Computed values

We ran MACE-MPA-0 (machine-learned potential) on Pb5S2SeTe2 (space group I4mm) and found that its cell volume V is 634.5 Å³ and its number of formula units Z is 2. We ran DFT (r2SCAN) on Er5Ni2In (space group I4/mcm) and found that its cell volume V is 756.5 Å³, its number of formula units Z is 4 and its volume per atom is 23.64 Å³. We ran DFT (r2SCAN) on CoRuF6 (cobalt ruthenium fluoride) (space group R-3) and found that its cell volume V (hexagonal axes) is 297.4 Å³ and its number of formula units Z is 3. We ran DFT (r2SCAN) on Hf2NiGe (hafnium nickel germanide) (space group P21/m) and found that its cell volume V (Z = 2) is 138.4 Å³. When CdO (cadmium oxide) (space group Fm-3m) is calculated with DFT (PBE), the cell volume V is 109.2 Å³, the number of atoms in the cell is 8 and the volume per atom is 13.65 Å³. When In2RuMoSe6 (space group P-1) is calculated with r2SCAN+rVV10, the cell volume V (Z = 2) is 505.6 Å³. We ran DFT (r2SCAN) on Ru2VSi (ruthenium vanadium silicide) (space group P4/mmm) and found that its cell volume V (4 atoms) is 51.48 Å³. We ran DFT (r2SCAN) on YScSb (space group P4/nmm) and found that its cell volume V (Z = 2) is 153.8 Å³. We ran DFT (LDA) on rock-salt NaCl and found that its cell volume V is 166.0 Å³ and its number of formula units Z is 4. When BiY2FeO6 (bismuth yttrium iron oxide) (space group R3) is calculated with r2SCANh (remark: not the ground state), the cell volume V (hexagonal axes, Z = 3) is 415.2 Å³. We ran DFT (PBEsol) on FeSnAl intermetallic (space group I4mm) and found that its cell volume V is 91.57 Å³, its number of atoms in the cell is 6 and its volume per atom is 15.26 Å³. We ran r2SCAN+U on CeFeO3 (space group Pnma) and found that its cell volume V is 239.4 Å³, its number of formula units Z is 4 and its volume per atom is 11.97 Å³. We ran DFT (r2SCAN) on Hg2O (mercury oxide) (space group Pn-3m) and found that its cell volume V (6 atoms) is 140.4 Å³ and its volume per atom is 23.39 Å³. We ran PET-OMAD-S (machine-learned potential) on PbGe8Si3 (space group P3m1) and found that its cell volume V is 279.1 Å³ and its number of formula units Z is 1. We ran MACE-MPA-0 (machine-learned potential) on Ni2ZnSb (nickel zinc antimonide) (space group Fm-3m) and found that its cell volume V (Z = 4) is 228.3 Å³. We ran r2SCAN+rVV10 on Cs2NaGdH4F2 (space group I4/mmm) and found that its cell volume V is 380.0 Å³ and its number of formula units Z is 2.